Calculated properties

Task: estimate the r2SCAN with spin–orbit coupling result for electrons in TlNaO2 in R-3m, no. 166 (remark: The undoped crystal's own electrons and holes change the coefficient by 10 μV/K or more up to 10¹⁸ per cm³ at 900 K, and the second set's often at heavier doping and lower temperature too. Those values hang on the gap, and on giving electrons and holes the same relaxation time. r2SCAN usually makes a gap too narrow. HSE06 gives these bands a gap of 1.80 eV).
Answer: Seebeck coefficient at 300 K and a carrier concentration of 1e+18 cm⁻³ -323 μV K⁻¹, Seebeck coefficient at 300 K and a carrier concentration of 1e+19 cm⁻³ -144 μV K⁻¹ and Seebeck coefficient at 300 K and a carrier concentration of 1e+20 cm⁻³ -39 μV K⁻¹

Task: estimate the DFT (r2SCAN) result for SrNi6Si4 in P-6m2.
Answer: bulk modulus B_0 163 GPa